First-principles data

Calculations on a vanadium atom occupying a Ta lattice site in M-type lutetium tantalate with r²SCAN with HSE06 band edges (remark: further charges may be stable) yield an emission width at 300 K (hole capture at charge -1) of 0.67 eV. With r2SCAN, we obtain for Zr6Co2Sn in Immm a plasma frequency of 1.99 eV, a rms Fermi velocity of 1.81 ×10⁵ m/s, a resistivity times mean free path of 24.6 ×10⁻¹⁶ Ω m², a lowest plasma frequency of 1.87 eV, a highest plasma frequency of 2.13 eV and a resistivity times mean free path along best axis of 22.8 ×10⁻¹⁶ Ω m². Calculations on P-6m2 InSe(0001) on P-1 Bi4O7(010) with r²SCAN+rVV10 yield a work of separation of 0.210 J/m², a shortest distance across of 3.56 Å and an interface dipole of 0.0582 eV. With r²SCAN with HSE06 band edges, we obtain for a N self-interstitial (N_{i}) in α-germanium(IV) nitride (remark: further charges may be stable) an emission width at 300 K (hole capture at charge -1) of 0.69 eV. With r²SCAN+rVV10, we obtain for C2H8Cl3CuN (dimethylammonium copper trichloride) in P-1 an energy above hull of 60 meV/atom, a cohesive energy of 3.60 eV/atom and a density of 2.10 g/cm³. With r2SCAN, we obtain for the (100) L12 TaRh3 surface (top layer half a layer of Rh, then TaRh) a tensile surface stress averaged over directions of 2.1 N/m. With r2SCAN, we obtain for SrPd3In3 in P63/m a reflectance (450 nm) of 54 %, a reflectance (550 nm) of 67 %, a reflectance (633 nm) of 70 % and a reflectance (650 nm) of 70 %. With r2SCAN, we obtain for Ca2Pd4GeSi in P-3m1 an interband ε2 (3 eV) of 5.5 and an interband ε2 (5 eV) of 5.7. Calculations on SrAg2TeSe4 in Imma with r²SCAN+rVV10 yield a permittivity at 633 nm (ε1) of -4.3 and a permittivity at 633 nm (ε2) of 22. With r2SCAN, we obtain for Ir4NiCu in P3m1 (on the lattice of Co4NiCu) a reflectance at 589 nm of 73.96 %, a refractive index at 589 nm of 2.683, an extinction coefficient at 589 nm of 5.258, a refractive index at 193 nm of 1.173 and an extinction coefficient at 193 nm of 2.528. Calculations on HgZnS2 in Cm with HSE06 yield a volume of 22.7 Å³/atom. With r²SCAN+U, we obtain for NiW2O6 in Pbcn a largest atomic moment of 1.69 μB, a magnetisation of 0.00 T and a lead of parallel spins over the best other order of -22 meV per magnetic atom. With r²SCAN+rVV10, we obtain for Ba4AsPCl2 in P2/m a field gradient Vzz (As) of 3.49 ×10²¹ V/m², a field gradient's asymmetry (As) of 0.08, a quadrupole coupling size (As) of 26.3 MHz, a highest NQR line (As) of 13.2 MHz, a field gradient Vzz (P) of 1.41 ×10²¹ V/m² and a field gradient's asymmetry (P) of 0.09. Calculations on Sn2TeSe6 in P-31m with BEEF-vdW yield a formation energy of -0.22 eV/atom. Calculations on TaFe3 in Fm-3m with r2SCAN yield an interband ε2 (0.5 eV) of 52, an interband ε2 (0.75 eV) of 33, an interband ε2 (1 eV) of 23, an interband ε2 (1.25 eV) of 19, an interband ε2 (1.5 eV) of 19 and an interband ε2 (2 eV) of 27. Calculations on AcPdSb in P63/mmc with r²SCAN+rVV10 yield a volume of 27.1 Å³/atom. With r2SCAN, we obtain for ScPd2Al2 in C2/m a reflectance (450 nm) of 43 %, a reflectance (550 nm) of 49 %, a reflectance (633 nm) of 52 % and a reflectance (650 nm) of 52 %. With r²SCAN+rVV10, we obtain for C10H18Cl2O2 in P21 a volume of 8.6 Å³/atom. With r2SCAN, we obtain for pyrochlore Y2Hf2O7 in Fd-3m a volume of 13.0 Å³/atom. With r2SCAN, we obtain for LaPtGa2Si in I4mm a states at the Fermi level of 0.28 per eV per atom. With PBEsol+DMFT at 600 K, we obtain for SrBiMn2O6 in I4mm a magnetic ions' share of the states at the poorer edge of the gap by DMFT, taken as 0 if there is no gap or a wide band sets it of 0.00 %. Calculations on K3FeAs2O6 in P-3m1 with r²SCAN+U yield a hole mass (in the ab plane) of 1.3 m_e and a hole mass (along c) of 2.0 m_e. Calculations on an O self-interstitial (O_{i}) in Ca2Al2O5 (dicalcium aluminate) in Fmmm (in the growth regime where the defect forms most readily) with r²SCAN with HSE06 band edges (remark: further charges may be stable) yield a formation energy with Fermi level at valence band top (charge 0) of 2.13 eV, a formation energy with Fermi level at valence band top (charge -1) of 4.31 eV and a formation energy with Fermi level at valence band top (charge -2) of 6.59 eV. Calculations on ZnHg3S2TeSe in Imm2 with PET-OMAD-S (machine-learned potential) yield a volume of 26.7 Å³/atom.